Simulation summary

We ran r2SCAN+U on MnVO4 (Imma) (300 K) and found that its lattice thermal conductivity is 12 W/(m K), its κ_lat without phonon-isotope scattering is 13 W/(m K), its lattice thermal conductivity at a crystallite size of 100 nm is 8.5 W/(m K), its phononic thermal diffusivity is 4.4 mm²/s, its volumetric heat capacity at constant volume is 2.84 MJ/(m³ K) and its heat-capacity-weighted anharmonic phonon linewidth as a percentage of frequency is 1.8.
When a native O interstitial in normal spinel Mg2TiO4 (Fd-3m) is calculated with r2SCAN with HSE06 band edges, the zero-phonon line for electron capture in charge state -1 is 2.43 eV, the Franck-Condon shift d_FC for capture of an electron by a center of charge -1 is 1.31 eV, the average phonon energy ⟨ħω⟩ for electron trapping at a defect of charge -1 is 68 meV, the S (Huang–Rhys, lower bound) for e⁻ capture at q = -1 is 19.4, the classical barrier for nonradiative electron capture in the -1 charge state is 0.24 eV and the PL peak position for radiative electron capture by the -1 charge state is 1.12 eV.
We ran r2SCAN on YRhC2 (Amm2) and found that its bulk modulus K is 162 GPa.
When Ga8Al3 (C2/m) is calculated with r2SCAN, the product of resistivity and electron mean free path along the least favourable axis is 6.92 ×10⁻¹⁶ Ω m².
When Ag2CdSnSe4 (I-42m) is calculated with r2SCAN with spin–orbit coupling (remark: The undoped crystal's own electrons and holes change the coefficient by 10 μV/K or more up to 10¹⁸ per cm³ at 300 K, up to 10¹⁹ at 600 K and up to 10²⁰ at 900 K, and the second set's often at heavier doping and lower temperature too. Those values, of which some even have their sign reversed, hang on the gap, and on giving electrons and holes the same relaxation time. r2SCAN usually makes a gap too narrow. HSE06 gives these bands a gap of 0.65 eV), the Seebeck coefficient S (undoped, DOS scattering, 300 K) is -188 uV/K, the Seebeck coefficient S (undoped, DOS scattering, 600 K) is -94 uV/K and the Seebeck coefficient S (undoped, DOS scattering, 900 K) is -67 uV/K.
We ran r2SCAN on Cr2CoNi (Pmmm) and found that its shear modulus μ is 87.2 GPa, its Young's modulus (Y) is 212 GPa, its ν is 0.22, its theoretical density is 7.84 g/cm³, its bulk modulus B is 119 GPa and its A^U is 1.8.
We ran HSE06 on Lu3AlO6 (Cmc21) and found that its calculated smallest valence-to-conduction band separation at the same k-point is 5.89 eV and its calculated band-gap energy (incl. SOC) is 5.71 eV.
When RbCoHfS3 (P21/m) is calculated with r2SCAN, the hull distance is 0.0 meV atom⁻¹, the cohesion energy is 4.88 eV/atom, the theoretical density is 5.00 g/cm³ and the formation enthalpy with spin-orbit coupling is -1.431 eV/atom.
When Sr2Ag2PAs (P-6m2) is calculated with HSE06, the unit-cell parameter a is 4.485 Å, the length of lattice vector c is 8.354 Å, the theoretical density is 5.671 g/cm³, the average nearest-neighbor distance ⟨d_NN⟩ is 2.829 Å, the minimum first-shell distance around Sr is 3.308 Å and the maximum first-shell Sr–neighbour separation r_max is 3.345 Å.
We ran r2SCAN+rVV10 on a F-43m LiAlSi (100)/C2/m Ga2O3 (100) junction and found that its work of interfacial separation is 1.00 J m⁻², its shortest nearest-neighbour distance across the interface is 1.82 Å and its interface dipole is -0.181 eV.
When YSc2SnC (P4/mmm) is calculated with r2SCAN, the density of states at the Fermi level with spin-orbit coupling is 0.50 per eV per atom.
We ran r2SCAN on CaLa6Rh4 (P1) and found that its minimum La–Rh interatomic distance is 2.63 Å and its minimum Ca–Rh interatomic distance is 2.91 Å.
When Fe2Pt4SeS3 (Cm) is calculated with rMS-RPBEl, the density of states N(E) averaged over approximately E_F ± 0.2 eV is 0.516 states/eV per atom.
When PdPt6Al (P4/mmm) is calculated with r2SCAN, the interband part of Im ε(ω) at a photon energy of 0.5 eV is 135, the interband part of Im ε(ω) at a photon energy of 0.75 eV is 83, the interband part of Im ε(ω) at a photon energy of 1 eV is 47, the interband part of Im ε(ω) at a photon energy of 1.25 eV is 37, the interband part of Im ε(ω) at a photon energy of 1.5 eV is 28 and the interband part of Im ε(ω) at a photon energy of 2 eV is 21.
When In0.6875Ga0.3125As0.0625P0.75Sb0.1875/CdS, (110) orientation, at the in-plane lattice constant of InP is calculated with HSE06 with spin–orbit coupling (remark: this method failed a lab check: barrier for electrons), the conduction band discontinuity ΔE_c (positive if higher in CdS) is -0.225 eV.
We ran Boltzmann equation in PET-MAD, on a structure that the potential relaxed and DFT didn't on BeAlSiO3N (P21/m) (temperature: 300, grain: 20) and found that its relative coherence contribution to the lattice thermal conductivity at room temperature (BTE, machine-learned potential) is 0.00 %, its relative weight of the four-phonon channel in the scattering of phonons that carry heat, from MLIP-based Boltzmann transport at room temperature is 3.0 %, its κ-weighted median phonon MFP (MLIP, BTE, 300 K) is 101.0 nm, its lattice thermal conductivity along the a axis at room temperature from the Boltzmann transport equation with a machine learning interatomic potential is 53.14 W/(m K), its b-axis lattice thermal conductivity at room temperature (machine-learned interatomic potential, phonon BTE) is 123.44 W/(m K) and its lattice thermal conductivity along [001] at room temperature obtained by solving the BTE with MLIP force constants is 57.04 W/(m K).